Formula & Symmetry & System & Theory & Result \\
\hline
double perovskite Ca2AlTaO6 & - & temp. 300 K & r²SCAN & intragrain lattice thermal conductivity along a for a grain size of 100 nm 4.6 W/mK; grain-interior phonon thermal conductivity parallel to b at 100 nm grain size 4.4 W/mK; intragrain lattice thermal conductivity along c for a grain size of 100 nm 4.5 W/mK \\
Pd2Cu2Ag3 & Cm & - & r²SCAN & min. Cu–1NN distance 2.685 angstrom; first-shell Cu bond distance (max.) 2.924 angstrom \\